{"compound": "Al1 Au2 Ca1 Ga1", "space_group": "P4/nmm, no. 129", "method": "r²SCAN", "optical reflectivity R at 450 nm [%]": 69, "optical reflectivity R at 550 nm [%]": 74, "optical reflectivity R at 633 nm [%]": 77, "optical reflectivity R at 650 nm [%]": 76}
{"compound": "Cd(C₄H₃O₂N₂)Cl·H₂O", "space_group": "P2₁/c, no. 14", "method": "derived from HSE06, and from the study of self-trapping (r²SCAN+rVV10, with the carrier's self-interaction removed), with any spin-orbit correction", "theoretical separation of the self-trapped hole level from the CBM (any SOC correction included in the gap) [eV]": 4.15}